BiPd4Se in Imma was studied in DFT-r2SCAN, where its density of states at the Fermi energy including spin-orbit interaction equals 0.39 per eV per atom.
Within r2SCAN with HSE06 band edges, aluminum on the magnesium site in Ge3Mg2O8 in C2/m (at the allowed chemical potentials that minimize its formation energy) (remark: further charges may be stable) is found to have an energy of formation for net charge +1 with the electron chemical potential at the VBM of -2.67 eV and an energy of formation for net charge -1 with the electron chemical potential at the VBM of 7.99 eV.
Within DFT-r2SCAN, PdY in Cmcm is found to have a volume-normalized absorption cross section of a small nanosphere in water (400–700 nm) of 22 μm²/μm³ and a volume-normalized absorption cross section of a small nanosphere in water (700–1350 nm) of 7.1 μm²/μm³.
CuP2 in P2_1/c was studied in rVV10, where its heat of formation equals -0.11 eV atom⁻¹. Experimentally, it has a formation enthalpy of -29 kcal/mol (298 K).